Simulation summary

Sr3Al2SnO9 in P-3m1 by DFT-r2SCAN (remark: metallic, and in good metals electrons carry most of the heat) -> K/μ 2.03, longitudinal wave velocity 7.06 km/s, S-wave velocity VS 3.85 km/s, Debye-averaged speed of sound 4.30 km/s, T_Debye 562 K, minimum lattice thermal conductivity κ_min 1.6 W/m·K
K0.5Na0.5TaO3/La0.5Y0.5ScO3 on SrTiO3(001) by a dielectric-dependent hybrid with spin–orbit coupling -> valence band offset Ev(K0.5Na0.5TaO3) − Ev(La0.5Y0.5ScO3) -0.219 eV, calculated band gap of K0.5Na0.5TaO3 4.009 eV, calculated band gap of La0.5Y0.5ScO3 6.366 eV
Fm-3m TiN(100) on P4/nmm BaZrN2(001) by r²SCAN+rVV10 -> shortest interatomic distance across the interface 1.99 Å, interfacial dipole 2.55 eV
VInMgO4 in P4122, absolute temperature 300 K by r²SCAN+U -> third-order force as a percentage of the second-order force for classical thermal displacements 17, percentage contribution of four-phonon processes to the scattering of heat-carrying phonons 3, percentage of κ_lat carried by phonon coherences 3
MgLi2Br4 in Cmmm, +1.5% shear deformation between [100] and [001] by MACE-MPA-0 (machine-learned potential) -> lowest optical-branch frequency at the BZ center (negative for an imaginary mode) 58.42 cm-1
ReLa2O5 in I4/m, electrons in the conduction band by HSE06 with spin–orbit coupling -> peak relaxation-time-normalized power factor at 300 K 8.7 ×10¹⁰ W/(m K² s), peak relaxation-time-normalized power factor at 600 K 15 ×10¹⁰ W/(m K² s), peak relaxation-time-normalized power factor at 900 K 25 ×10¹⁰ W/(m K² s)
K4Ta3NbO12 in Im-3m, +1% biaxial strain in the (111) plane by r²SCAN-L -> strain energy Es 2.517 meV atom⁻¹, mean in-plane stress σ∥ (positive = tensile) 3.534 GPa
NpCl3 (neptunium(III) chloride) in P63/m by r²SCAN+U -> Np 6d electron count per atom (filled states) 1.6, Np 5f electron count per atom (filled states) 4.2, centroid of the occupied Np 5f PDOS (E_VBM = 0) -0.32 eV, Cl 3p electron count per atom (filled states) 5.3, centroid of the occupied Cl 3p PDOS (E_VBM = 0) -3.13 eV
La4Ru2Au in Cc, 99Ru Mössbauer spectrum by DFT-r2SCAN -> mean IS (vs. metallic Ru) 0.07 mm/s
IrCoLiSi in F-43m, 1/1 superlattice by DFT-PBEsol -> average volume per atom 11.0 Å3/atom
Ga4Cu3PtY2 in P-4m2 by DFT-r2SCAN -> density of states at the Fermi energy 0.46 per eV per atom
Fd-3m La2Sn2O7(100) on Fm-3m CdO(100) by r²SCAN+rVV10 -> separation work 1.18 J/m2, shortest interatomic distance across the interface 2.10 Å, interfacial dipole -0.118 eV
Al2CoIr2 in I4/mmm by TASK -> magnetization M 0.60 Bohr magnetons per atom
hP12-WB2 in P63/mmc, B migration by the interstitial mechanism, path: the easiest by r²SCAN on a learned potential's paths -> activation barrier for hopping 1.37 eV
C6H6N2O2 in P21/c by r²SCAN+rVV10 -> distance to the convex hull 158 meV atom⁻¹, cohesive energy (E_coh) 5.07 eV atom⁻¹, density ρ 1.65 g/cm3
IrPtCaO6 in P-31c by DFT-r2SCAN -> calculated direct band gap 0.70 eV, calculated band gap with SOC 0.52 eV